formula	space group	case	functional	lattice specific heat at 298 K in the harmonic approximation (r2SCAN) [J/(mol K)]	lab value
Zr4BN	Imma	-	r2SCAN, harmonic, at constant volume	123.6	-
orthorhombic copper germanium sulfide (Cu<sub>2</sub>GeS<sub>3</sub>)	Imm2, No. 44	-	r2SCAN, harmonic, at constant volume	135.6	Cu2GeS3 (high-temperature, F-43m): heat capacity 151 J/(mol K) (300 K)
hexagonal hafnium mononitride (HfN)	P6<sub>3</sub>/mmc, No. 194	-	r2SCAN, harmonic, at constant volume	38.8	HfN (Fm-3m): heat capacity 40.4 J/(mol K)
orthorhombic La<sub>2</sub>NiPt	Amm2, No. 38	-	r2SCAN, harmonic, at constant volume	98.4	-
monoclinic ScMg<sub>11</sub>Hg	C2/m, No. 12	element: Sc	r2SCAN, harmonic, at constant volume	303	-
Ca2Cd15Al2Si6O32	P-1	-	r2SCAN, harmonic, at constant volume	1066	-
cubic Nb<sub>3</sub>Rh	Pm-3n, No. 223	-	r2SCAN, harmonic, at constant volume	94.4	-
K3Fe2Co10As36	P-3	-	r2SCAN, harmonic, at constant volume	1163	-
ZrCoBe	Cmcm	-	r2SCAN, harmonic, at constant volume	65.1	-
cubic Mg<sub>2</sub>Pt<sub>6</sub>B	Fm-3m, No. 225	-	r2SCAN, harmonic, at constant volume	203.4	-
orthorhombic AgPtAsS<sub>2</sub>	Cmc2<sub>1</sub>, No. 36	-	r2SCAN+rVV10, harmonic, at constant volume	113.5	-
δ′-strontium metasilicate (SrSiO3)	P2<sub>1</sub>/c, No. 14	-	r2SCAN, harmonic, at constant volume	87.0	SrSiO3 (C2/c): heat capacity 88.5 J/(mol K) (298 K)
orthorhombic Y<sub>7</sub>In<sub>3</sub>N<sub>2</sub>	Cmmm, No. 65	-	r2SCAN, harmonic, at constant volume	277	-
cubic V<sub>3</sub>Fe<sub>2</sub>SiN	Fd-3m, No. 227	-	r2SCAN, harmonic, at constant volume	144.9	-
trigonal CoAl<sub>5</sub>(BO<sub>3</sub>)<sub>6</sub>	P-3, No. 147	-	r2SCAN, harmonic, at constant volume	414	-
SrHfP2	R-3m	-	r2SCAN, harmonic, at constant volume	92.0	-
triclinic Tl<sub>2</sub>Sb<sub>2</sub>O(PO<sub>4</sub>)<sub>2</sub>	P-1, No. 2	element: Tl	r2SCAN, harmonic, at constant volume	272	-
trigonal YZrTiN<sub>3</sub>	P3m1, No. 156	-	r2SCAN, harmonic, at constant volume	117.6	-
orthorhombic Ga<sub>5</sub>P<sub>3</sub>Se<sub>3</sub>	Pmc2<sub>1</sub>, No. 26	-	r2SCAN+rVV10, harmonic, at constant volume	248	-
pyrite-type zinc diselenide (ZnSe2)	-	-	r2SCAN, harmonic, at constant volume	71.7	-
tetragonal LiCuO	I4/mmm, No. 139	-	r2SCAN, harmonic, at constant volume	57.9	-
rock-salt ZrN	Fm-3m	-	r2SCAN, harmonic, at constant volume	39.8	heat capacity 39.6 J/(mol K) (rock salt)
rhombohedral Sc<sub>2</sub>GeTe	R-3m, No. 166	element: Ge	r2SCAN+rVV10, harmonic, at constant volume	94.0	-
Ca3Pd2Zn9	Immm	-	r2SCAN, harmonic, at constant volume	336	-
tetragonal YZn<sub>3</sub>Ga	I4mm, No. 107	-	r2SCAN, harmonic, at constant volume	119.0	-
CaScO(BO3)	Pnma	-	r2SCAN, harmonic, at constant volume	119.0	-
rhombohedral HfZr<sub>3</sub>C<sub>2</sub>	R-3m, No. 166	-	r2SCAN, harmonic, at constant volume	122.4	-
hexagonal RbNaHg<sub>4</sub>	P6/mmm, No. 191	-	r2SCAN+rVV10, harmonic, at constant volume	148.2	-
monoclinic Pa<sub>3</sub>Au<sub>4</sub>Zn<sub>2</sub>	C2/m, No. 12	-	r2SCAN+rVV10, harmonic, at constant volume	218.7	-
orthorhombic Tl<sub>2</sub>GeTe<sub>4</sub>	Pnma, No. 62	element: Tl	r2SCAN+rVV10, harmonic, at constant volume	170.8	-
cubic La<sub>3</sub>ZrO	Pm-3m, No. 221	-	r2SCAN+rVV10, harmonic, at constant volume	118.0	-
rhombohedral Bi<sub>3</sub>AsTe<sub>6</sub>	R3m, No. 160	-	r2SCAN+rVV10, harmonic, at constant volume	245	-